DFT results

Crystal & Symmetry & System & Theory & Result \\
\hline
CuZr$_{5}$Sb$_{3}$ & P6$_{3}$/mcm, hexagonal & - & r2SCAN & density 7.86 g/cm³; energy above competing phases -60 meV/atom; cohesive energy 5.22 eV/atom; states at Fermi level 0.48 per eV per atom \\
MoNbTaC$_{2}$ & R3m, rhombohedral & using the TaVMoC$_{2}$ cell parameters & PBEsol & phonon-limited resistivity at 300 K 15.9 μΩ cm \\